DFT results

Q: What does r2SCAN give for ScAgAl2 in P4/mmm?
A: The phonon-limited resistivity at 300 K along the most conductive direction (r2SCAN) is 9.65 micro-ohm cm, the ρ_max/ρ_min over crystal directions in r2SCAN is 1.01, the r2SCAN electron-phonon resistivity at 77 K in the Ziman approximation is 1.32 micro-ohm cm, the temperature coefficient of resistivity (TCR) due to electron-phonon scattering at 300 K, calculated with r2SCAN is 0.375 % per K, the Drude momentum relaxation time at T = 300 K calculated with r²SCAN is 15.0 fs and the plasma energy ħω_p (r2SCAN) is 5.80 eV.

Task: estimate the r2SCAN result for tetragonal Zr4CuAs in I422, tetragonal.
Answer: phonon-limited resistivity at 300 K along the most conductive direction (r2SCAN) 41.82 micro-ohm cm, ρ_max/ρ_min over crystal directions in r2SCAN 2.98, r2SCAN electron-phonon resistivity at 77 K in the Ziman approximation 12.73 micro-ohm cm, temperature coefficient of resistivity (TCR) due to electron-phonon scattering at 300 K, calculated with r2SCAN 0.356 % per K, Drude momentum relaxation time at T = 300 K calculated with r²SCAN 7.4 fs and plasma energy ħω_p (r2SCAN) 2.96 eV

Q: What does r2SCAN give for hexagonal Sc5Ge3 in P6_3/mcm, hexagonal?
A: The phonon-limited resistivity at 300 K along the most conductive direction (r2SCAN) is 85.27 micro-ohm cm.

Task: estimate the r2SCAN result for NaCl-type DyBi.
Answer: phonon-limited resistivity at 300 K along the most conductive direction (r2SCAN) 24.54 micro-ohm cm, ρ_max/ρ_min over crystal directions in r2SCAN 1.00, r2SCAN electron-phonon resistivity at 77 K in the Ziman approximation 4.78 micro-ohm cm, temperature coefficient of resistivity (TCR) due to electron-phonon scattering at 300 K, calculated with r2SCAN 0.347 % per K, Drude momentum relaxation time at T = 300 K calculated with r²SCAN 38.9 fs and plasma energy ħω_p (r2SCAN) 2.26 eV